compound	case	method	remark	result
InGaZnO4 glass	interstitial Ag	HSE06	this method failed its lab check; a learned potential made the glass	SD of the (+2/+1) level above EV over sites 0.40 eV
Al3NO3 glass	Ga replacing Al	HSE06	this method failed its lab check in oxides; a learned potential made the glass	SD of the (-1/-2) level above EV over sites 0.57 eV; SD of the (0/-2) level above EV over sites 0.46 eV
amorphous Ta2O5	interstitial C	HSE06	this method failed its lab check; a learned potential made the glass	SD of the (+4/+2) level above EV over sites 0.18 eV; SD of the (+2/0) level above EV over sites 0.22 eV; SD of the (0/-2) level above EV over sites 0.17 eV; SD of the (-2/-4) level above EV over sites 0.43 eV; SD of the (+2/-1) level above EV over sites 0.19 eV; SD of the (+1/-2) level above EV over sites 0.16 eV
amorphous SiO2	C on Si's site	HSE06	this method failed its lab check; a learned potential made the glass; HSE06 spreads holes too much in silica; often metastable	SD of the (0/-1) level above EV over sites 0.54 eV
Na2Si2O5 glass	Ti replacing Si	HSE06	this method failed its lab check; a learned potential made the glass; HSE06 spreads holes too much in silica; the carrier often lies away from the defect	SD of the (+1/0) level above EV over sites 0.23 eV